When PtSnSe [Pca2_1] is calculated with HSE06, the ε∞ is 18.8, the RI is 4.34, the optical birefringence is 0.092, the below-gap reflectance is 0.391 and the electronic polarizability is 12.9 Å³ per formula unit.

When Sr3Ni3Cu [Cmcm] is calculated with r²SCAN, the mean Bader atomic volume of strontium is 20.6 Å³, the mean Bader atomic volume of nickel is 23.2 Å³ and the mean Bader atomic volume of copper is 22.1 Å³.

We ran r²SCAN on Mg3Au4Zn2 [C2/m] and found that its incompressibility is 90 GPa.

We ran r2SCAN+rVV10 and r2SCAN on NdPdBi [F-43m] (remark: signs depend on the cell's orientation) and found that its piezoelectric charge constant (d14) is 7.1 pC/N.

We ran MACE-MPA-0 (machine-learned potential) on Ti4ZrN4 [I4/m] (-4.5% biaxial (001) strain at constant perpendicular cell length) and found that its minimum optical phonon frequency ω_min at the Γ point (imaginary modes negative) is 184.1 cm^-1.

We ran r²SCAN on CaPt3Si2 [C2/m] and found that its Bader partial charge averaged over Ca sites is 1.43 e, its Bader partial charge averaged over Pt sites is -1.15 e and its Bader partial charge averaged over Si sites is 1.01 e.

When the cubic CsCl (100)/tetragonal Ba3TiS5 (001) interface is calculated with r2SCAN+rVV10 with HSE06 band edges, the valence band offset of CsCl with respect to Ba3TiS5 is -2.85 eV and the conduction band offset of CsCl with respect to Ba3TiS5 is 1.54 eV.

When SrHBr [P4/nmm] is calculated with HSE06, the theoretical minimum direct band gap is 4.79 eV and the theoretical fundamental gap including spin–orbit effects is 4.76 eV.